{"formula": "LuPt₂", "sg": "#74", "xc": "DFT-r2SCAN", "flat-surface absorptance averaged over the solar spectrum [%]": 45, "−ε_1/ε_2 at 633 nm": 0.00, "spectral reflectance at 633 nm [%]": 50, "visible light transmission (VLT) at 10 nm film thickness [%]": 18}
{"formula": "Lu₂Mn₃Si₅", "sg": "#128", "case": "j: 0.9, double counting: fixed, kelvin: 600", "xc": "PBEsol+DMFT at 600 K with J = 0.9 eV and a fixed double counting", "magnetic-ion contribution to the states at the poorer edge of the DMFT gap (0 if there is no gap or a wide band sets it) [%]": 0.0}
{"formula": "ScGaN₂", "sg": "#166", "xc": "optB86b-vdW", "m_e* [m_0]": 0.51}
{"formula": "ErCuSi", "sg": "P63/mmc", "xc": "DFT-PBE", "ΔH_f [eV/atom]": -0.67}
{"formula": "NiAlO₃", "sg": "#146", "xc": "DFT-HSE06", "computed direct band gap [eV]": 1.96}
{"formula": "KBi₂O₂F₃", "sg": "#139", "xc": "DFT-r2SCAN", "ρ [g/cm³]": 7.09, "atomization energy per atom [eV/atom]": 3.88}
{"formula": "Ra₂TiMoO₆", "sg": "#139", "xc": "r²SCAN+U", "ρ [g/cm³]": 8.37, "energy relative to the most stable decomposition products [meV per atom]": 9}
{"formula": "CaNi₂Ga", "sg": "#194", "xc": "r²SCAN+rVV10", "cell volume per atom [A^3/atom]": 17.5}
{"formula": "Ni₂Ga₃", "sg": "#164", "xc": "DFT-PBEsol", "average DOS within approximately ±0.2 eV of the Fermi level [states/eV per atom]": 0.276, "VRH shear modulus G [GPa]": 73.32, "VRH-averaged elastic modulus E [GPa]": 187.9, "elastic modulus C11 [GPa]": 233.2, "elastic modulus C12 [GPa]": 95.04, "elastic modulus C13 [GPa]": 86.08}
{"formula": "Sc₂GaN₃", "sg": "#139", "xc": "PBE0", "computed E_g [eV]": 2.26}
{"formula": "NiSi5P4", "sg": "I-4", "xc": "derived from perturbation theory for the dielectric response (r²SCAN)", "largest principal refractive index": 4.04, "average Born effective charge of Ni [e]": -2.94}
{"formula": "MgGeAs", "sg": "#63", "xc": "DFT-r2SCAN", "transparency bandwidth above the lowest plasmon energy [eV]": 0.00, "hyperbolic window width ΔE [eV]": 1.22, "chroma": 7, "color coordinate L*": 58, "a*": 5, "CIELAB b*": -5}